First-principles data

triclinic C10H8F5O4Re (P-1) was studied in r²SCAN+rVV10, where its energy above the convex hull equals 353 meV per atom, its crystal binding energy relative to isolated atoms equals 4.93 eV per atom, its mass per unit volume equals 2.82 g/cm3 and its formation enthalpy with spin-orbit coupling equals -0.651 eV per atom.
monoclinic ZrAgCsTe3 (P2_1/m) was studied in r²SCAN+rVV10, where its energy above the convex hull equals 0.0 meV per atom, its crystal binding energy relative to isolated atoms equals 3.88 eV per atom, its mass per unit volume equals 5.82 g/cm3 and its formation enthalpy with spin-orbit coupling equals -0.969 eV per atom.